DFT results

With PBEsol, we obtain for NaRuO₃ (#166) a volume of the conventional unit cell (hexagonal axes) of 380.0 Å³ and a number of formula units Z of 6. With CHGNet 0.3.0 (machine-learned potential), we obtain for alpha-Sn (Fd-3m) a volume of the conventional unit cell (8 atoms) of 294.9 Å³. With mBEEF, we obtain for HfSnS4 (I-4) a volume of the conventional unit cell (12 atoms) of 369.1 Å³. With PBEsol, we obtain for TiZnBi (#139) a volume of the conventional unit cell (12 atoms) of 237.5 Å³. Calculations on CsAgO (#139) with r2SCAN yield a volume of the conventional unit cell of 651.8 Å³, a number of formula units Z of 8 and a volume per atom of 27.16 Å³. Calculations on Cu4Mg4NiO9 (Cm) with HSE06 yield a volume of the conventional unit cell (Z = 2) of 347.4 Å³. With PET-OMat-S (machine-learned potential), we obtain for Ge₃Si (#156) a volume of the conventional unit cell of 91.49 Å³, a number of atoms in the cell of 4 and a volume per atom of 22.87 Å³. Calculations on Nb₅Si₃ (#140) with PET-OMAD-S (machine-learned potential) yield a volume of the conventional unit cell of 506.9 Å³, a number of atoms in the cell of 32 and a volume per atom of 15.84 Å³.